First-principles data

| Compound | Space group | System | Theory | Result |
|---|---|---|---|---|
| brannerite-type CdV2O6 | C2/m | at 300 K | DFT (r2SCAN) | phonon thermal conductivity 4.4 W/m·K; κ$_L$ (isotopically pure) 4.4 W/m·K; lattice thermal conductivity κ$_L$ for 100 nm grains 3.7 W/m·K; phonon thermal diffusivity 1.7 mm²/s; C$_V$/V 2.57 MJ/(m³ K); heat-capacity-weighted anharmonic phonon linewidth as a percentage of frequency 3.1 |
| Cu$_2$WO$_5$ | C2/m | - | DFT (r2SCAN) | average self-force constant of Cu 180 N/m; average self-force constant of W 1018 N/m; average self-force constant of O 258 N/m |
| triclinic Gd$_2$Si$_2$O$_7$ | - | - | DFT (r2SCAN) | Weiss temperature -5.4 K |
| Ba8PdAu2P | P2/m | - | DFT (r2SCAN) | electronic density of states at the Fermi level N(E$_F$) 0.71 per eV per atom |